Simulation summary

Au2S (Pbcm), temperature: 300, carriers: holes, doping: 19 by strained cells' stresses (r²SCAN+rVV10) => longitudinal elastic modulus (AMSET input) 59 GPa
VW2MoC4 (Pmm2) by DFT (PBEsol) => volume 10.0 Å^3/atom
Be2Os2U (I4/mmm) by DFT (r2SCAN) => largest atomic magnetic moment 1.66 Bohr magnetons, μ_0M_s 0.25 T, unsigned degree of spin polarisation at EF 45 %, energy of the lowest non-ferromagnetic order relative to the ferromagnetic state 17 meV per magnetic atom
PO2 (R3m) by DFT (PBE) => volume 18.9 Å^3/atom
Al9Ni5Li4 (P-3m1) by DFT (PBEsol) => net magnetic moment μ 0.00 μB/atom
AlRh2Sc (P63/mmc) by DFT (r2SCAN) => ΔHf -0.87 eV atom⁻¹
Sn3Li (Pm-3m) by DFT (r2SCAN) => net magnetic moment μ 0.00 μB/atom
ordered ZnS0.5Te0.5 (R3m), +2.25% (0001) biaxial strain by PBE+D3(BJ) => strain energy 7.642 meV atom⁻¹, avg. in-plane stress (+ = tension) 2.455 GPa